{"compound": "Ta2CrCu", "space_group": "P4/mmm, no. 123", "method": "r²SCAN", "unit cell volume [Å³]": 59.11, "number of atoms in the cell": 4}
{"compound": "C11H17N3O4S", "space_group": "P-1, no. 2", "method": "r2SCAN+rVV10", "conventional cell volume (72 atoms) [Å³]": 651.6, "volume per atom [Å³]": 9.050}
{"compound": "Pr12Ni6Sb", "space_group": "Im-3, no. 204", "method": "r2SCAN+rVV10", "unit cell volume [Å³]": 1023, "number of atoms in the cell": 38}
{"compound": "ScGa2BN4", "space_group": "Pm, no. 6", "method": "GGA-PBE", "conventional cell volume [Å³]": 85.90, "number of formula units Z": 1}
{"compound": "K2LiMoO3F3", "space_group": "R3", "method": "HSE", "volume of the unit cell (hexagonal axes, 30 atoms) [Å³]": 462.7}
{"compound": "SrPbHf2S2O4", "space_group": "Cm, no. 8", "method": "GGA-PBEsol", "cell volume V [Å³]": 337.7, "number of formula units Z": 2, "volume per atom [Å³]": 16.88}
{"compound": "In6N5P", "space_group": "P3m1, no. 156", "method": "GFN1-xTB (tight binding)", "volume of the unit cell [Å³]": 225.4, "number of formula units Z": 1, "volume per atom [Å³]": 18.78}
{"compound": "cubic Laves phase NdIr2", "method": "vdW-DF2", "volume of the conventional unit cell (Z = 8) [Å³]": 494.9}
{"compound": "HgTe (mercury telluride)", "space_group": "F-43m, no. 216", "method": "revPBE+D3(BJ)", "cell volume [Å³]": 278.5, "number of formula units Z": 4}
{"compound": "niobium tin carbide MAX phase", "space_group": "P63/mmc, no. 194", "method": "r²SCAN", "unit cell volume [Å³]": 127.4, "number of atoms in the cell": 8}
{"compound": "RbPtCu5AlAs2", "space_group": "P3m1, no. 156", "method": "r²SCAN", "unit cell volume (10 atoms) [Å³]": 175.6}
{"compound": "MnCoPdNi", "space_group": "Pmmm, no. 47", "method": "GGA-PBEsol", "cell volume V (Z = 1) [Å³]": 47.87, "volume per atom [Å³]": 11.97}
{"compound": "CoNi4Al3Si2", "space_group": "Amm2, no. 38", "method": "GGA-PBEsol", "cell volume [Å³]": 224.9, "number of atoms in the cell": 20}
{"compound": "K2SeS4", "space_group": "C2, no. 5", "method": "r2SCAN+rVV10", "cell volume V (56 atoms) [Å³]": 1760}
{"compound": "Hf3Si3N8", "space_group": "R3, no. 146", "method": "GGA-PBEsol", "volume of the unit cell (hexagonal axes) [Å³]": 484.9, "number of atoms in the cell": 42, "volume per atom [Å³]": 11.54}
{"compound": "La9C56", "space_group": "C2/m", "method": "r2SCAN+rVV10", "cell volume V (Z = 2) [Å³]": 1442}